Calculated properties

orthorhombic AlIr2Y2Ge3 in Immm; DFT-r2SCAN; current spin polarization (I_maj − I_min)/(I_maj + I_min): 0.0 %; lowest Drude plasma frequency in any crystal direction: 1.47 eV; maximum plasma frequency over all directions: 5.08 eV; resistivity–mean free path product: 23.5 10⁻¹⁶ Ω m²; (ρλ)_min (best transport axis): 10.8 10⁻¹⁶ Ω m²; ρλ along the worst axis: 91.0 10⁻¹⁶ Ω m²
rhombohedral GaPdO2 in R-3m; DFT-PBE; current spin polarization (I_maj − I_min)/(I_maj + I_min): 0.0 %; plasma frequency spread Δωp (max − min): 3.32 eV
LaNiC2 in Amm2; r2SCAN+rVV10; current spin polarization (I_maj − I_min)/(I_maj + I_min): 0.0 %; rms electron velocity at the Fermi level: 3.22 10⁵ m/s; lowest Drude plasma frequency in any crystal direction: 2.61 eV; resistivity–mean free path product: 16.5 10⁻¹⁶ Ω m²; (ρλ)_min (best transport axis): 11.9 10⁻¹⁶ Ω m²; ρλ along the worst axis: 24.1 10⁻¹⁶ Ω m²
tetragonal Pt4PaTh2 in I-42d; DFT-r2SCAN; current spin polarization (I_maj − I_min)/(I_maj + I_min): 0.0 %; lowest Drude plasma frequency in any crystal direction: 1.96 eV; maximum plasma frequency over all directions: 2.36 eV; resistivity–mean free path product: 24.4 10⁻¹⁶ Ω m²; (ρλ)_min (best transport axis): 19.0 10⁻¹⁶ Ω m²; ρλ along the worst axis: 28.5 10⁻¹⁶ Ω m²
Nb3Ni2Rh4B6 in P1; DFT-r2SCAN; current spin polarization (I_maj − I_min)/(I_maj + I_min): 0.0 %; lowest Drude plasma frequency in any crystal direction: 1.49 eV; maximum plasma frequency over all directions: 1.81 eV; resistivity–mean free path product: 40.9 10⁻¹⁶ Ω m²; (ρλ)_min (best transport axis): 34.9 10⁻¹⁶ Ω m²; ρλ along the worst axis: 59.0 10⁻¹⁶ Ω m²
YPd2Si2 in I4/mmm; DFT-r2SCAN; current spin polarization (I_maj − I_min)/(I_maj + I_min): 0.0 %; lowest Drude plasma frequency in any crystal direction: 4.77 eV; maximum plasma frequency over all directions: 6.96 eV; resistivity–mean free path product: 11.2 10⁻¹⁶ Ω m²; (ρλ)_min (best transport axis): 7.6 10⁻¹⁶ Ω m²; ρλ along the worst axis: 14.7 10⁻¹⁶ Ω m²
tetragonal RuLi2Si in P4/nmm; DFT-r2SCAN; current spin polarization (I_maj − I_min)/(I_maj + I_min): 0.0 %
monoclinic CdAu2Rb2 in C2/c; DFT-r2SCAN; current spin polarization (I_maj − I_min)/(I_maj + I_min): 0.0 %